Compound & Symmetry & Case & Method & Result \\
\hline
cubic erbium trialuminide & Pm$\bar{3}$m & - & DFT (r2SCAN) & K$_0$ 86 GPa \\
monoclinic GeP & C2/m & Se on P's site, site 4i at 0.04 0 0.33, in the growth that favours it most & r2SCAN+rVV10 with HSE06 band edges & E$_f$(q = +1, E$_F$ = E$_{VBM}$) 0.26 eV \\
Li8GeO6 & P63cm & - & DFT (r2SCAN) & phonon cutoff frequency 820 cm-1; zone-center wavenumber ν$_{LO}$ of the highest longitudinal mode 820 cm-1; first moment of the normalized phonon density of states 428 cm-1; Debye characteristic temperature from the first moment of the phonon spectrum 821 K; maximum phonon gap 0 cm-1; vibrational zero-point energy 79.6 meV/atom \\
tetragonal Ti$_2$Ni$_9$Ge & P4/mmm & - & DFT (r2SCAN) & 11 component of the elastic stiffness tensor in Voigt notation 312 GPa; 12 component of the elastic stiffness tensor in Voigt notation 163 GPa; 13 component of the elastic stiffness tensor in Voigt notation 167 GPa; 33 component of the elastic stiffness tensor in Voigt notation 307 GPa; 44 component of the elastic stiffness tensor in Voigt notation 137 GPa; 66 component of the elastic stiffness tensor in Voigt notation 133 GPa \\
Zn$_2$SnO$_4$(101) [spinel (111)] grown on 4H SiC(0001)A & - & - & r2SCAN+rVV10 & separation work 5.16 J m-2; shortest interfacial contact distance 1.71 angstrom \\
tetragonal Cu$_2$AgInTiSe$_4$ & P$\bar{4}$2m & - & hybrid DFT (HSE06) & effective mass of electrons 0.90 m_e \\
rhombohedral GaAlO$_3$ & R32 & oxygen vacancy, reduced coordinates (0.71, 0, 0.5), position 9e & hybrid DFT (HSE06) & (0/2+) level relative to the valence band maximum 3.12 eV; (0/2+) level's depth below the conduction band minimum 2.91 eV \\
AlGaN (Al fraction 0.0625)/AlN interface on a (0001) AlN substrate & - & - & HSE06+SOC & conduction-band edge of AlN above that of Al$_{0.0625}$Ga$_{0.9375}$N 1.35 eV; calculated band gap of Al$_{0.0625}$Ga$_{0.9375}$N 3.45 eV; calculated band gap of AlN 5.64 eV \\
orthorhombic Mn$_4$Ni$_5$Si$_3$ & Amm2 & - & DFT (r2SCAN) & ρλ product along the least favorable axis 31.9 ×10⁻¹⁶ Ω m² \\
triclinic RbPuSiS$_4$ & P$\bar{1}$ & - & r2SCAN+rVV10 & Bader partial charge averaged over Rb sites 0.84 e; Bader partial charge averaged over Pu sites 1.87 e; Bader partial charge averaged over Si sites 2.70 e; Bader partial charge averaged over S sites -1.35 e \\
tetragonal calcium difluoride & P4$_2$/mnm & - & DFT (r2SCAN) & phonon free energy at 50 K 45 meV/atom; phonon free energy at 100 K 43 meV/atom; phonon free energy at 200 K 29 meV/atom; phonon free energy at 298 K 7 meV/atom; phonon free energy at 600 K -103 meV/atom; phonon free energy at 1000 K -306 meV/atom \\
Sr2CaYTe4 & P2/m & - & r2SCAN+rVV10 & density of states at the Fermi level with spin-orbit coupling 0.29 per eV per atom \\
cubic Zn$_4$Te$_3$Se & P$\bar{4}$3m & n-type conduction & HSE06+SOC & peak relaxation-time-normalized power factor at 300 K 2.9 ×10¹⁰ W/(m K² s); peak relaxation-time-normalized power factor at 600 K 8.7 ×10¹⁰ W/(m K² s); peak relaxation-time-normalized power factor at 900 K 16 ×10¹⁰ W/(m K² s) \\
orthorhombic Sr$_2$AuF$_6$ & Cmce & - & DFT (r2SCAN) & bulk modulus divided by modulus of rigidity 2.58; longitudinal elastic wave velocity (v$_l$) 4.34 km/s; transverse speed of sound 2.19 km/s; mean sound speed 2.46 km/s; T$_{Debye}$ 290 K; κ$_L$,min 0.76 W/m-K \\
triclinic BaAu$_2$GeSeS$_3$ & P1 & valence-band holes & HSE06+SOC & Seebeck coefficient at 300 K and a carrier concentration of 1e+18 cm⁻³ 419 μV/K; Seebeck coefficient at 300 K and a carrier concentration of 1e+19 cm⁻³ 227 μV/K; Seebeck coefficient at 300 K and a carrier concentration of 1e+20 cm⁻³ 74 μV/K \\
tetragonal BaRhGa$_3$ & I4mm & - & DFT (r2SCAN) & formation energy from the elements -0.54 eV atom⁻¹ \\